Computed values

YMgPt₂Al₂ in #164 by r2SCAN meta-GGA => ΔE_hull 32 meV per atom, E_coh 5.11 eV/atom, DOS(EF) 0.46 per eV per atom, unenhanced Sommerfeld coefficient γ 6.42 mJ/(mol K²), volumetric mass density 8.45 g/cc, spin-orbit-corrected formation energy per atom -1.035 eV/atom
La₃PdPt₂ in #167 by r2SCAN meta-GGA => ΔE_hull 58 meV per atom, E_coh 5.62 eV/atom, DOS(EF) 0.59 per eV per atom, unenhanced Sommerfeld coefficient γ 8.28 mJ/(mol K²), volumetric mass density 9.45 g/cc, spin-orbit-corrected formation energy per atom -1.059 eV/atom
FeNi14P in P4/mmm by r2SCAN meta-GGA => ΔE_hull 71 meV per atom, E_coh 4.65 eV/atom, DOS(EF) 1.13 per eV per atom, unenhanced Sommerfeld coefficient γ 42.6 mJ/(mol K²), volumetric mass density 8.93 g/cc
Ba₂TbReO₆ in #225 by r2SCAN meta-GGA => ΔE_hull 0.0 meV per atom, DOS(EF) 0.41 per eV per atom, unenhanced Sommerfeld coefficient γ 9.6 mJ/(mol K²), volumetric mass density 8.01 g/cc, total magnetization excluding 4f moments 0.00 μB per formula unit, spin-orbit-corrected formation energy per atom -2.909 eV/atom
Ti₅In₃ in #69 by r2SCAN meta-GGA => ΔE_hull 40 meV per atom, E_coh 4.02 eV/atom, DOS(EF) 0.67 per eV per atom, unenhanced Sommerfeld coefficient γ 12.56 mJ/(mol K²), volumetric mass density 6.38 g/cc
SrCu₂Ge₂ in #129 by r2SCAN meta-GGA => ΔE_hull 45 meV per atom, E_coh 3.83 eV/atom, DOS(EF) 0.39 per eV per atom, unenhanced Sommerfeld coefficient γ 4.60 mJ/(mol K²), volumetric mass density 6.49 g/cc
ZrVFe in Imma by r2SCAN meta-GGA => ΔE_hull 0.0 meV per atom, E_coh 5.12 eV/atom, DOS(EF) 0.69 per eV per atom, unenhanced Sommerfeld coefficient γ 4.89 mJ/(mol K²), volumetric mass density 6.94 g/cc
Mg₄RuPtGe₂ in #187 by r2SCAN meta-GGA => ΔE_hull 44 meV per atom, E_coh 3.78 eV/atom, DOS(EF) 0.21 per eV per atom, unenhanced Sommerfeld coefficient γ 3.92 mJ/(mol K²), volumetric mass density 6.36 g/cc, spin-orbit-corrected formation energy per atom -0.455 eV/atom
Sr₃YSe₄ in #65 by r2SCAN+rVV10 => ΔE_hull 33 meV per atom, E_coh 4.89 eV/atom, DOS(EF) 0.26 per eV per atom, unenhanced Sommerfeld coefficient γ 4.80 mJ/(mol K²), volumetric mass density 4.92 g/cc
Ta₂NbGe in #63 by r2SCAN meta-GGA => ΔE_hull 56 meV per atom, E_coh 6.86 eV/atom, DOS(EF) 0.46 per eV per atom, unenhanced Sommerfeld coefficient γ 4.32 mJ/(mol K²), volumetric mass density 12.54 g/cc, spin-orbit-corrected formation energy per atom -0.307 eV/atom
Mn₃AsN in #140 by r2SCAN meta-GGA => ΔE_hull 29 meV per atom, E_coh 3.95 eV/atom, DOS(EF) 0.09 per eV per atom, unenhanced Sommerfeld coefficient γ 1.10 mJ/(mol K²), volumetric mass density 6.15 g/cc
Ni₅Rh₂Cu in #139 by r2SCAN meta-GGA => ΔE_hull 48 meV per atom, E_coh 4.71 eV/atom, DOS(EF) 0.84 per eV per atom, unenhanced Sommerfeld coefficient γ 15.84 mJ/(mol K²), volumetric mass density 10.06 g/cc